First-principles data

At the r2SCAN+rVV10 level, LiCaN (space group #62) shows a cell volume V of 168.4 Å³, a number of formula units Z of 4 and a volume per atom of 14.03 Å³.
At the PBEsol level, antiperovskite Lu₃InN (space group #221) shows a cell volume V of 98.50 Å³ and a number of atoms in the cell of 5.
According to MEAM (force field), WNi₃ (space group #139) has a cell volume V (Z = 2) of 94.64 Å³ and a volume per atom of 11.83 Å³.
At the r2SCAN level, AgCu₂HfSe₄ (space group #121) shows a cell volume V (Z = 2) of 381.8 Å³.
According to r2SCAN, Cu₃MgCdIn₃Si₄S₁₆ (space group #81) has a cell volume V of 625.8 Å³ and a number of atoms in the cell of 28.
At the PBEsol level, CsAgCdO2 (space group C2/m) shows a cell volume V of 417.4 Å³ and a number of atoms in the cell of 20.
At the r2SCAN+D4 level, TeS2 (space group P-3m1) shows a cell volume V (3 atoms) of 74.13 Å³ and a volume per atom of 24.71 Å³.
At the PBE+D3(BJ) level, AlB₂N₂P (space group #8) shows a cell volume V of 150.9 Å³ and a number of formula units Z of 2.
According to r2SCAN, Ga₂Al₂B₃Sb₇ (space group #119) has a cell volume V of 676.0 Å³, a number of atoms in the cell of 28 and a volume per atom of 24.14 Å³.
According to r2SCAN+SOC, Ga₄P₃N (space group #221) has a cell volume V of 120.9 Å³, a number of atoms in the cell of 8 and a volume per atom of 15.11 Å³.
At the LDA level, Li₄Rh₂HgSi (space group #160) shows a cell volume V (hexagonal axes, 24 atoms) of 312.8 Å³ and a volume per atom of 13.04 Å³.
According to r2SCAN+rVV10, CsBaAu₂Sb₂ (space group #164) has a cell volume V of 202.6 Å³, a number of atoms in the cell of 6 and a volume per atom of 33.76 Å³.
According to r2SCAN+D3(BJ), zincblende InAs (space group #216) has a cell volume V of 224.7 Å³ and a number of atoms in the cell of 8.
At the HSE06 level, Na₂Si₂S₅ (space group #60) shows a cell volume V (Z = 4) of 963.7 Å³.
According to r2SCAN+D3(BJ)-ATM, TiCu₂Al (space group #225) has a cell volume V of 211.4 Å³ and a number of atoms in the cell of 16.
According to r2SCAN, LaCu₄P₃ (space group #123) has a cell volume V (8 atoms) of 126.2 Å³.
At the PBEsol level, MnFe₃Te₄ (space group #111) shows a cell volume V of 181.5 Å³, a number of atoms in the cell of 8 and a volume per atom of 22.69 Å³.
At the MACE-MPA-0 (machine-learned potential) level, KMgSb (space group #186) shows a cell volume V (Z = 2) of 245.2 Å³.
According to PBE+D3, AlOCl (space group Pmmn) has a cell volume V of 90.39 Å³ and a number of atoms in the cell of 6.
At the GFN1-xTB (tight binding) level, face-centered cubic Cu shows a cell volume V (4 atoms) of 55.87 Å³ and a volume per atom of 13.97 Å³.
According to PBEsol, Ag₂Au₆Ga₂Sb (space group #8) has a cell volume V (Z = 2) of 385.2 Å³.
At the r2SCAN level, M-YTaO₄ shows a cell volume V of 294.2 Å³ and a number of atoms in the cell of 24.
According to r2SCAN, MgBeCd₄Se₂Te₄ (space group #5) has a cell volume V of 725.9 Å³, a number of formula units Z of 2 and a volume per atom of 30.24 Å³.
At the SevenNet-l3i5 (machine-learned potential) level, LaLuTi₂O₆ (space group #121) shows a cell volume V of 237.6 Å³ and a number of formula units Z of 2.